At the r²SCAN level, YInSe₂ (space group R3̄m) shows a net magnetic moment per f.u. of 0.00 μ_B.
At the r2SCAN+rVV10 level, Cs3Co2Al4F21 (space group C2221) (remark: the magnetic order is undecided) shows a net moment per formula unit of 4.04 μB.
At the r²SCAN level, MnAl₂ (space group I4/mmm) shows a total magnetic moment per formula unit of 0.00 μB.
At the PBE level, MoCoSi (space group Cmcm) shows a magnetic moment of 0.00 μB per formula unit.
According to r²SCAN, CoRh2Pt6 (space group C2/m) has a total spin moment of 0.00 μB/formula unit.
According to revPBE, LiMnNbO4 (space group P4322) (remark: another spin order may be lower) has a magnetic moment of 5.00 μB/formula unit.
According to r²SCAN, Ce₆Am₄O₁₉ (space group Cm) has a magnetic moment of 22.00 μB/formula unit.
According to r²SCAN, ThRu₂P₂ (space group Pnma) has a magnetic moment per formula unit of 0.00 μB.
According to PBEsol, CuNi (space group P4/mmm) has a magnetic moment per formula unit of 0.54 μB.
According to HSE06, RbCu₂TaTe₄ (space group P2) has a magnetic moment per formula unit of 0.00 μB.
At the r²SCAN level, SbTiO3 (space group R3m) (remark: another spin order may be lower) shows a total spin moment per formula unit of 1.0 μB.
At the r²SCAN level, NaMgN (space group P4/nmm) shows a net magnetic moment of 0.00 μB per formula unit.
At the optB86b-vdW level, Rh₂Co₄AlGa₅ (space group I4/mmm) (remark: another spin order may be lower) shows a magnetic moment of 0.86 μB per formula unit.
At the r²SCAN level, Rh3Zn2P (space group P4132) shows a total moment μ_tot of 0.00 μB per formula unit.
According to r2SCAN+rVV10, KCdAs (space group P4/nmm) has a total spin moment per formula unit of 0.00 μB.
According to r²SCAN, Hf₄Zr₂Sn₃N₄ (space group P6̄m2) has a total magnetic moment of 0.00 μB per formula unit.